Compound  Symmetry  Method  Result
CsGaO2  Fd-3m  DFT-HSE06  volume of the conventional unit cell (32 atoms) 597.8 Å³; volume per atom 18.68 Å³
BaAg2SiS2Te2  No. 5  DFT-PBEsol  volume of the conventional unit cell (Z = 2) 416.2 Å³; volume per atom 26.01 Å³
ordered InAs0.5P0.25Sb0.25  No. 82  PBEsol+D3  volume of the conventional unit cell (16 atoms) 451.5 Å³; volume per atom 28.22 Å³
PdPtSi2  P4mm  DFT-r2SCAN  volume of the conventional unit cell (4 atoms) 57.47 Å³
V5Fe  Cmmm  DFT-HSE06  volume of the conventional unit cell 148.4 Å³; number of atoms in the cell 12
Ba4Cu2Sb3P  No. 8  AM05  volume of the conventional unit cell 642.5 Å³; number of formula units Z 2
ordered InP0.5Sb0.5  No. 160  DFT-PBE  volume of the conventional unit cell (hexagonal axes, 12 atoms) 375.7 Å³
Cu2HgTiSSe3  No. 8  DFT-HSE06  volume of the conventional unit cell 365.7 Å³; number of atoms in the cell 16; volume per atom 22.86 Å³